Computed values

compound & symmetry & system & theory & remark & result \\
\hline
InTa(PO4)2 & C2/m & n-type conduction & HSE06+SOC & - & maximum power factor per unit relaxation time (PF/τ) at 300 K 11 ×10¹⁰ W/(m K² s); maximum power factor per unit relaxation time (PF/τ) at 600 K 21 ×10¹⁰ W/(m K² s); maximum power factor per unit relaxation time (PF/τ) at 900 K 25 ×10¹⁰ W/(m K² s) \\
TcK$_{2}$I$_{6}$ & P2$_{1}$/c & at 300 K & r2SCAN+rVV10 & - & force from third-order IFCs as % of that from second-order IFCs at classical thermal displacements 24; four-phonon share of heat-carrying phonon scattering in per cent 21; off-diagonal contribution to lattice thermal conductivity in percent 29 \\
OsAc$_{2}$O$_{6}$ & P2$_{1}$/c & - & DFT-r2SCAN & - & electron DOS mass m$_{de}$ 8.9 m₀; N$_{c}$ at 300 K 6.7e+20 per cm³; energy difference from the first conduction band to the next with the same spin 0.49 eV; effective mass of holes 6.5 m₀; DOS effective mass m*$_{DOS}$ (holes) 5.9 m₀; N$_{v}$ at 300 K 3.6e+20 per cm³ \\
CrBeEr$_{3}$S$_{7}$ & P6$_{3}$ & - & DFT-HSE06 & 4f levels left out & theoretical energy band gap 2.11 eV \\
SnBa$_{2}$ & Pnma & - & DFT-r2SCAN & - & shear modulus G 11.4 GPa; E-modulus 29.1 GPa; lateral contraction ratio ν 0.27; density 4.90 g/cm^3; bulk modulus under hydrostatic loading 20.9 GPa; universal anisotropy index (5G_V/G$_{R}$ + K$_{V}$/K$_{R}$ − 6) 0.49 \\
BiYO$_{2}$S & P3m1 & - & DFT-r2SCAN & - & highest linear electro-optical (Pockels) coefficient 9.84 pm/V; maximum electro-optic figure of merit n³r 165 pm/V; highest n³r normalized by the relative permittivity in the field direction 5.81 pm/V \\
Ti3AlC & Pm-3m & - & DFT-r2SCAN & - & CIELAB lightness L* 79; CIELAB red-green coordinate a* -5; b* -2; chroma (C*$_{ab}$) 5 \\
Sc$_{7}$NiBr$_{12}$ & R$\bar{3}$ & - & r2SCAN+rVV10 shifted to the HSE06 gap & - & theoretical onset–gap separation (E$_{onset}$ − E$_{gap}$) 0.14 eV; E$_{onset}$ (direct absorption, α = 10/μm) 1.11 eV; α at 589 nm (direct transitions only) 20 per μm; ideal solar cell efficiency η (thickness L = 0.5 μm, direct absorption) 26.5 % \\
Mo$_{2}$C(010)/Ta$_{2}$O$_{5}$(110) interface & - & - & r2SCAN+rVV10 & this method failed a lab check: work of separation & work of interfacial separation 2.03 J/m^2 \\
Cu$_{6}$BaGe$_{2}$S$_{8}$ & Pbcm & - & DFT-r2SCAN & - & cell volume per atom 18.8 Å^3/atom \\
FeHfSbO6 & P42nm & - & r2SCAN+U & - & energy offset ΔE to the next same-spin valence band 0.26 eV \\
Li$_{3}$GaB$_{2}$O$_{6}$ & P$\bar{1}$ & conduction electrons & HSE06+SOC & - & maximum power factor per unit relaxation time (PF/τ) at 300 K 3.3 ×10¹⁰ W/(m K² s); maximum power factor per unit relaxation time (PF/τ) at 600 K 9.1 ×10¹⁰ W/(m K² s); maximum power factor per unit relaxation time (PF/τ) at 900 K 16 ×10¹⁰ W/(m K² s) \\